RbNaMo₂O₄ (R-3m, #166)
functional: harmonic phonons (r²SCAN+U, with PBEsol+U's Born charges)
harmonic heat capacity at 298 K by r2SCAN+U: 164.0 J/(mol K)

WO₃ (Cc, #9)
functional: r²SCAN+U, harmonic, at constant volume
harmonic heat capacity at 298 K by r2SCAN+U: 71.2 J/(mol K)
expt.: WO3 (P21/c): heat capacity 72.8 J/(mol K) (298 K)

VSbO5 (C2/c)
functional: r²SCAN+U, harmonic, at constant volume
harmonic heat capacity at 298 K by r2SCAN+U: 124.6 J/(mol K)

Ba2CaCrO6 (Fm-3m)
functional: r²SCAN+U, harmonic, at constant volume
harmonic heat capacity at 298 K by r2SCAN+U: 206 J/(mol K)